{"compound": "C13H9NO2", "space_group": "P2_1, No. 4", "method": "r²SCAN+rVV10", "electron mass (along b) [m_e]": 3.8, "electron mass (at 3° from the normal to the bc plane) [m_e]": 14, "electron mass (at 3° from c) [m_e]": 45}
{"compound": "Ra2HIO6", "space_group": "Cm", "method": "r²SCAN", "electron mass (at 8° from a) [m_e]": 0.58, "electron mass (across that direction) [m_e]": 0.56}
{"compound": "K2 Mg1 Pu1 Se4", "space_group": "P2/m, No. 10", "method": "r²SCAN+rVV10", "electron mass (at 8° from [10−1]) [m_e]": 5.5, "electron mass (along b) [m_e]": 13}
{"compound": "Ba1 Li1 O3 Y1", "space_group": "Cmcm, No. 63", "method": "r²SCAN", "electron mass (along a) [m_e]": 0.34, "electron mass (along b) [m_e]": 0.79, "electron mass (along c) [m_e]": 1.1}